1. Ni5In3 (Cmmm): r2SCAN Ni 3d partial density of states at the Fermi level per eV per Ni atom 0.73, In 5s partial density of states at the Fermi level per eV per In atom 0.040, In 5p partial density of states at the Fermi level per eV per In atom 0.29
2. Co2PdGe2 (P4/mbm): r2SCAN Co 3d partial density of states at the Fermi level per eV per Co atom 0.79, Pd 4d partial density of states at the Fermi level per eV per Pd atom 0.31, Ge 4s partial density of states at the Fermi level per eV per Ge atom 0.026, Ge 4p partial density of states at the Fermi level per eV per Ge atom 0.17
3. WCrIr6 (P4/mmm): r2SCAN W 5d partial density of states at the Fermi level per eV per W atom 0.35, Cr 3d partial density of states at the Fermi level per eV per Cr atom 0.93, Ir 5d partial density of states at the Fermi level per eV per Ir atom 0.46
4. Sc2MnPtC (P4/mmm): r2SCAN Sc 3d partial density of states at the Fermi level per eV per Sc atom 0.36, Mn 3d partial density of states at the Fermi level per eV per Mn atom 0.25, Pt 5d partial density of states at the Fermi level per eV per Pt atom 0.16, C 2p partial density of states at the Fermi level per eV per C atom 0.078
5. Fe4NiGe2 (R-3m): r2SCAN Fe 3d partial density of states at the Fermi level per eV per Fe atom 0.34, Ni 3d partial density of states at the Fermi level per eV per Ni atom 0.27, Ge 4s partial density of states at the Fermi level per eV per Ge atom 0.043, Ge 4p partial density of states at the Fermi level per eV per Ge atom 0.22
6. Rb2Cu3ZnF12 (R-3m): r2SCAN Cu 3d partial density of states at the Fermi level per eV per Cu atom 0.93, Zn 3d partial density of states at the Fermi level per eV per Zn atom 0.004, F 2p partial density of states at the Fermi level per eV per F atom 0.12
7. BaNi2Ge (Pmmn): r2SCAN Ba 5d partial density of states at the Fermi level per eV per Ba atom 0.41, Ni 3d partial density of states at the Fermi level per eV per Ni atom 0.47, Ge 4s partial density of states at the Fermi level per eV per Ge atom 0.024, Ge 4p partial density of states at the Fermi level per eV per Ge atom 0.31
8. VFeAl (I4mm): r2SCAN V 3d partial density of states at the Fermi level per eV per V atom 1.15, Fe 3d partial density of states at the Fermi level per eV per Fe atom 0.66, Al 3p partial density of states at the Fermi level per eV per Al atom 0.15
9. Nb3Mo2Au (P4/mmm): r2SCAN Nb 4d partial density of states at the Fermi level per eV per Nb atom 1.07, Mo 4d partial density of states at the Fermi level per eV per Mo atom 0.63, Au 5d partial density of states at the Fermi level per eV per Au atom 0.31
10. Sc2AsSe (Pmmn): r2SCAN Sc 3d partial density of states at the Fermi level per eV per Sc atom 0.65, As 4s partial density of states at the Fermi level per eV per As atom 0.003, As 4p partial density of states at the Fermi level per eV per As atom 0.051, Se 4p partial density of states at the Fermi level per eV per Se atom 0.053
11. Au6GaSi (P-1): r2SCAN Au 5d partial density of states at the Fermi level per eV per Au atom 0.10, Ga 4s partial density of states at the Fermi level per eV per Ga atom 0.14, Ga 4p partial density of states at the Fermi level per eV per Ga atom 0.34, Si 3p partial density of states at the Fermi level per eV per Si atom 0.46
12. IrBi2 (P2_1/c): r2SCAN+rVV10 Ir 5d partial density of states at the Fermi level per eV per Ir atom 0.062, Bi 6s partial density of states at the Fermi level per eV per Bi atom 0.009, Bi 6p partial density of states at the Fermi level per eV per Bi atom 0.061
13. NbV3Sn2C2 (P3m1): r2SCAN Nb 4d partial density of states at the Fermi level per eV per Nb atom 0.55, V 3d partial density of states at the Fermi level per eV per V atom 1.00, Sn 5s partial density of states at the Fermi level per eV per Sn atom 0.040, Sn 5p partial density of states at the Fermi level per eV per Sn atom 0.19, C 2p partial density of states at the Fermi level per eV per C atom 0.091
14. ScCoNiB2 (I-4m2): r2SCAN Sc 3d partial density of states at the Fermi level per eV per Sc atom 0.52, Co 3d partial density of states at the Fermi level per eV per Co atom 0.52, Ni 3d partial density of states at the Fermi level per eV per Ni atom 0.25, B 2p partial density of states at the Fermi level per eV per B atom 0.18
15. Nb2CrIr9 (P4/mmm): r2SCAN Nb 4d partial density of states at the Fermi level per eV per Nb atom 0.28, Cr 3d partial density of states at the Fermi level per eV per Cr atom 0.96, Ir 5d partial density of states at the Fermi level per eV per Ir atom 0.47
16. Y4NiSe2S (P2/m): r2SCAN Y 4d partial density of states at the Fermi level per eV per Y atom 0.65, Ni 3d partial density of states at the Fermi level per eV per Ni atom 0.28, Se 4p partial density of states at the Fermi level per eV per Se atom 0.082, S 3p partial density of states at the Fermi level per eV per S atom 0.049
17. NaCl-type manganese mononitride: r2SCAN Mn 3d partial density of states at the Fermi level per eV per Mn atom 0.37, N 2p partial density of states at the Fermi level per eV per N atom 0.19
18. Ta5W4Mo (P4/mmm): r2SCAN Ta 5d partial density of states at the Fermi level per eV per Ta atom 0.49, W 5d partial density of states at the Fermi level per eV per W atom 0.78, Mo 4d partial density of states at the Fermi level per eV per Mo atom 0.73
19. Sc2Mg3Al3 (Pm): r2SCAN Sc 3d partial density of states at the Fermi level per eV per Sc atom 0.95, Al 3p partial density of states at the Fermi level per eV per Al atom 0.39
20. ZrAuSn2 (P4/mmm): r2SCAN Zr 4d partial density of states at the Fermi level per eV per Zr atom 0.77, Au 5d partial density of states at the Fermi level per eV per Au atom 0.072, Sn 5s partial density of states at the Fermi level per eV per Sn atom 0.087, Sn 5p partial density of states at the Fermi level per eV per Sn atom 0.33
21. ScZnSn (P6_3/mmc): r2SCAN Sc 3d partial density of states at the Fermi level per eV per Sc atom 0.89, Zn 3d partial density of states at the Fermi level per eV per Zn atom 0.008, Sn 5s partial density of states at the Fermi level per eV per Sn atom 0.024, Sn 5p partial density of states at the Fermi level per eV per Sn atom 0.12
22. Mg4Pd5Al (P4/mmm): r2SCAN Pd 4d partial density of states at the Fermi level per eV per Pd atom 0.17, Al 3p partial density of states at the Fermi level per eV per Al atom 0.35
23. Ta4ZnSi (I422): r2SCAN Ta 5d partial density of states at the Fermi level per eV per Ta atom 0.66, Zn 3d partial density of states at the Fermi level per eV per Zn atom 0.032, Si 3p partial density of states at the Fermi level per eV per Si atom 0.074
24. MnCo5Zn2 (I4/mmm): r2SCAN Mn 3d partial density of states at the Fermi level per eV per Mn atom 0.32, Co 3d partial density of states at the Fermi level per eV per Co atom 0.48, Zn 3d partial density of states at the Fermi level per eV per Zn atom 0.021
25. Ta2P5 (Pnma): r2SCAN Ta 5d partial density of states at the Fermi level per eV per Ta atom 0.74, P 3p partial density of states at the Fermi level per eV per P atom 0.22
26. YAg7Al5 (Imm2): r2SCAN Y 4d partial density of states at the Fermi level per eV per Y atom 1.02, Ag 4d partial density of states at the Fermi level per eV per Ag atom 0.052, Al 3p partial density of states at the Fermi level per eV per Al atom 0.29
27. TiAsSe4 (C2/m): r2SCAN+rVV10 Ti 3d partial density of states at the Fermi level per eV per Ti atom 0.49, As 4s partial density of states at the Fermi level per eV per As atom 0.24, As 4p partial density of states at the Fermi level per eV per As atom 0.061, Se 4p partial density of states at the Fermi level per eV per Se atom 0.48
28. CuAg2Zn4 (C2/m): r2SCAN Cu 3d partial density of states at the Fermi level per eV per Cu atom 0.063, Ag 4d partial density of states at the Fermi level per eV per Ag atom 0.033, Zn 3d partial density of states at the Fermi level per eV per Zn atom 0.006
29. Ca2Au5Zn5 (Pmmm): r2SCAN Ca 3d partial density of states at the Fermi level per eV per Ca atom 0.45, Au 5d partial density of states at the Fermi level per eV per Au atom 0.065, Zn 3d partial density of states at the Fermi level per eV per Zn atom 0.007
30. Ba3Mg2Ga2 (Pbcm): r2SCAN Ba 5d partial density of states at the Fermi level per eV per Ba atom 0.43, Ga 4s partial density of states at the Fermi level per eV per Ga atom 0.010, Ga 4p partial density of states at the Fermi level per eV per Ga atom 0.46
31. Ra2ScIrO6 (Fm-3m): r2SCAN Ra 6d partial density of states at the Fermi level per eV per Ra atom 0.043, Sc 3d partial density of states at the Fermi level per eV per Sc atom 0.11, Ir 5d partial density of states at the Fermi level per eV per Ir atom 1.45, O 2p partial density of states at the Fermi level per eV per O atom 0.18
32. Mg2NiIn8 (P4/mmm): r2SCAN Ni 3d partial density of states at the Fermi level per eV per Ni atom 0.52, In 5s partial density of states at the Fermi level per eV per In atom 0.12, In 5p partial density of states at the Fermi level per eV per In atom 0.31